Computed values

Ta<sub>2</sub>TiSb (P4<sub>2</sub>/mmc) by DFT (r2SCAN) → modulus of the tantalum nuclear quadrupole coupling e²Qq/h 641 MHz, Ta NQR frequency ν<sub>NQR</sub> (highest line) 130 MHz, main component V<sub>zz</sub> of the EFG tensor at Sb -3.05 ×10²¹ V/m², electric field gradient asymmetry η at the antimony nucleus 0.77, modulus of the antimony nuclear quadrupole coupling e²Qq/h 40.0 MHz, Sb NQR frequency ν<sub>NQR</sub> (highest line) 11.0 MHz
C<sub>16</sub>H<sub>12</sub>Cl<sub>2</sub>O<sub>2</sub>S (P-1) by r2SCAN+rVV10 → E above hull 238 meV per atom, E<sub>coh</sub> 5.05 eV atom⁻¹, calculated density 1.62 g/cm^3
ordered Cd<sub>0.8</sub>Zn<sub>0.2</sub>O (R3m) by r2SCAN + SOC (remark: The undoped crystal's own electrons and holes change the coefficient by 10 μV/K or more up to 10¹⁹ per cm³ at 300 K, up to 10²⁰ at 600 K and up to 10²⁰ at 900 K, and the second set's often at heavier doping and lower temperature too. Those values, of which some even have their sign reversed, hang on the gap, and on giving electrons and holes the same relaxation time. r2SCAN usually makes a gap too narrow) → intrinsic S<sub>aa</sub>(300 K) -163 μV/K, intrinsic S<sub>aa</sub>(600 K) -110 μV/K, intrinsic S<sub>aa</sub>(900 K) -95 μV/K, Seebeck coefficient S<sub>c</sub> of the undoped material at room temperature -198 μV/K, Seebeck coefficient S<sub>c</sub> of the undoped material at 600 K -145 μV/K, Seebeck coefficient S<sub>c</sub> of the undoped material at 900 K -131 μV/K
film of Al (111) on Ti-terminated Ti<sub>2</sub>SC (0001) by r2SCAN+rVV10 → interfacial cleavage energy 3.52 J m-2, effective work of adhesion min(W<sub>sep</sub>, 2γ_metal) 2.06 J m-2, contact angle 0 degrees, film–substrate separation 2.35 angstrom
Sc5Ir4In (P4/mmm) by DFT (r2SCAN) → average net Bader charge per Sc atom 1.59 e, average net Bader charge per Ir atom -1.74 e, average net Bader charge per In atom -1.00 e
Nb14WFe (P4/mmm) by DFT (r2SCAN) → heat of formation 0.0 eV atom⁻¹
PbF<sub>2</sub> (Fm-3m) by DFT (r2SCAN) → computed band gap 4.9 eV; vs measured: band gap = 5.0 eV (CaF2 type, approximate)
ordered Ta<sub>0.5</sub>Nb<sub>0.5</sub>ON (C2/m) by DFT (r2SCAN) → average Ta vibrational frequency ω<sub>av</sub> 171 1/cm, average Nb vibrational frequency ω<sub>av</sub> 245 1/cm, average O vibrational frequency ω<sub>av</sub> 408 1/cm, average N vibrational frequency ω<sub>av</sub> 536 1/cm
Au<sub>2</sub>MgCa (P4/mmm) by DFT (r2SCAN) → D(E) averaged from about 0.4 eV below to about 0.4 eV above E<sub>F</sub> 0.387 states/eV per atom
ordered In<sub>0.75</sub>Al<sub>0.25</sub>Bi (P-43m) by r2SCAN+rVV10 → shear modulus μ 10 GPa, Young's modulus 26 GPa
Pt<sub>2</sub>La<sub>4</sub>O (I4/mmm) by DFT (r2SCAN) → average net Bader charge per La atom 1.44 e, average net Bader charge per Pt atom -2.16 e, average net Bader charge per O atom -1.43 e
Cd<sub>2</sub>HgTe<sub>3</sub> (Cmc2<sub>1</sub>) by r2SCAN + SOC (remark: The undoped crystal's own electrons and holes change the coefficient by 10 μV/K or more up to 10¹⁸ per cm³ at 600 K and up to 10¹⁹ at 900 K, and the second set's often at heavier doping and lower temperature too. Those values, of which some even have their sign reversed, hang on the gap, and on giving electrons and holes the same relaxation time. r2SCAN usually makes a gap too narrow. HSE06 gives these bands a gap of 0.76 eV) → Seebeck coefficient S<sub>c</sub> of the undoped material at room temperature -682 μV/K, Seebeck coefficient S<sub>c</sub> of the undoped material at 600 K -334 μV/K, Seebeck coefficient S<sub>c</sub> of the undoped material at 900 K -224 μV/K